DFT results

Compound	Space group	Case	Functional	Remark	Result	observed
RbMn2AsTe	I4mm	-	DFT-r2SCAN	-	largest altermagnetic band splitting 0.80 eV; average AM spin splitting 0.318 eV; stabilization energy of the best altermagnetic state over the best non-altermagnetic state 2.1 meV per magnetic atom	-
Cr2SeCl2	#194	-	r²SCAN+rVV10	-	V/N 20.6 A^3/atom	-
tetragonal MgH2	-	+6.75% shear strain between [001] and [100]	DFT-PBEsol	-	incompressibility 51 GPa	unstrained MgH2 (TiO2 type, P42/mnm): bulk modulus 45 GPa
Ti3Zr2Sb4Te	#164	-	DFT-r2SCAN	-	D_calc 6.72 g/cc; E_coh per atom 4.46 eV atom⁻¹; density of states at the Fermi energy 0.75 per eV per atom	-
ordered ZnS0.5Te0.5	#156	-2% biaxial strain in the (0001) plane	MACE-MPA-0+D3(BJ) (machine-learned potential)	-	E_strain 6.643 meV/atom; mean in-plane normal stress in the tension-positive convention -2.301 GPa	-
Hg3PdBa4	#229	-	r²SCAN+rVV10	-	minimum plasma energy over polarizations 4.42 eV; flat-surface solar absorptance 40 %; −ε_1/ε_2 at 800 nm 0.67	-
Sr2FeInO5	Ima2	-	r²SCAN+U	-	computed E_gap 2.40 eV	-
Pd2YLa	#38	-	DFT-PBEsol	-	net spin moment 0.00 μB per atom	-
ordered In0.5Ga0.5N	#160	+3.6% uniaxial strain along [0001], other dimensions held	GFN1-xTB (tight binding)	-	E_strain 8.844 meV/atom; σ (uniaxial, tension positive) 5.189 GPa	-
zinc-blende ZnS	#216	-0.75% uniaxial strain along [111]	Stillinger-Weber (force field)	-	E_strain 0.229 meV/atom; σ (uniaxial, tension positive) -0.465 GPa	-
WNbC	#129	-	DFT-PBEsol	-	incompressibility 295 GPa	-
Cr2GeO4F2	Pnma	on the lattice of V2GeO4F2	DFT-r2SCAN	doubtful	hole eff. mass (directional harmonic avg.) 5.934 mₑ	-
Ti2CaO5	#12	-	DFT-PBEsol	-	D_calc 4.00 g/cc	-
CdS	#186	+2.4% shear strain between [11-20] and [1-100]	DFT (LDA)	-	hole eff. mass (directional harmonic avg.) 0.245 mₑ	unstrained CdS (wurtzite, P63mc): hole mass 0.8 m_e
Ra3Dy4O9	R32	-	DFT-r2SCAN	-	D_calc 8.73 g/cc; energy relative to competing phases -22 meV/atom	-
orthorhombic AlGdO3	-	-	DFT-PBE	-	net spin moment 0.00 μB per atom	-